First-principles data

According to DFT-HSE06, RbFeZrS3 (#63) has a calculated gap of one spin of 1.78 eV.
At the r²SCAN with spin–orbit coupling level, Ag2CdGeTe3Se (Cm) (remark: The undoped crystal's own electrons and holes change the coefficient by 10 μV/K or more up to 10¹⁸ per cm³ at 300 K, up to 10¹⁹ at 600 K and up to 10²⁰ at 900 K, and the second set's often at heavier doping and lower temperature too. Those values, of which some even have their sign reversed, hang on the gap, and on giving electrons and holes the same relaxation time. r2SCAN usually makes a gap too narrow. HSE06 gives these bands a gap of 0.50 eV) shows a undoped conductivity over relaxation time (third, 300 K) of 0.036 ×10¹⁸ per Ω m s, a undoped conductivity over relaxation time (third, 600 K) of 0.43 ×10¹⁸ per Ω m s and a undoped conductivity over relaxation time (third, 900 K) of 1.4 ×10¹⁸ per Ω m s.
According to r²SCAN+rVV10, an Al (110)/CuCrO2 (11-20) junction, fit 3 (remark: this method failed a lab check: work of separation) has a work of separation of 1.85 J/m².
At the DFT-r2SCAN level, MgZnCuInS4 (I-4) (+4.5% shear strain between [001] and [110]) shows a lowest optical phonon at the zone centre (negative if imaginary) of 84.72 cm⁻¹, a mean electronic relative permittivity of 5.980 and a long-wavelength refractive index (mean over directions) of 2.445.